Calculated properties

Q: What does r2SCAN+rVV10 give for a (0 0 1)-oriented β-germanium diselenide surface (P21/c) (top layer 3 Se, then 2 Se, from the bulk band edges)?
A: The VBM depth below vacuum is 6.0 eV.

Task: estimate the r2SCAN meta-GGA result for Sc4Mg3Fe (P4/mmm).
Answer: T_MFA 1100 K and θ_CW 1100 K

Q: What does r2SCAN meta-GGA give for Ni4Rh4Ga (I4/mmm)?
A: The nearest-neighbour bond length d(Rh–Ga) is 2.53 angstrom and the nearest-neighbour bond length d(Ni–Rh) is 2.57 angstrom.

Q: What does r2SCAN+rVV10 give for La2SbTe (R-3m)?
A: The mean Bader basin volume V_Bader of La is 24.6 Å3, the mean Bader basin volume V_Bader of Sb is 44.1 Å3 and the mean Bader basin volume V_Bader of Te is 43.8 Å3.

Q: What does HSE06 hybrid DFT give for Cs2Na2ThSe4 (C2/m)?
A: The computed minimum direct band gap is 2.94 eV, the computed electronic band gap E_g with SOC included is 2.88 eV and the computed min. direct gap (incl. SOC) is 2.88 eV.

Task: estimate the r2SCAN meta-GGA result for MgRu6P4 (P-6m2).
Answer: resistivity–mean free path product along the worst axis 26.7 ×10⁻¹⁶ Ω m²

Task: estimate the r2SCAN meta-GGA result for YNiP2 (P4/nmm).
Answer: reflectance at a wavelength of 450 nm 45 %, reflectance at a wavelength of 550 nm 52 %, reflectance at a wavelength of 633 nm 48 % and reflectance at a wavelength of 650 nm 49 %

Q: What does r2SCAN shifted to the HSE06 gap give for Ce(SH)2Br (P21/m)?
A: The refractive index at 589 nm nearly normal to the bc plane is 1.98, the refractive index at 589 nm for light polarized along c is 1.99 and the refractive index at 589 nm in a direction 3° from the b axis is 2.01.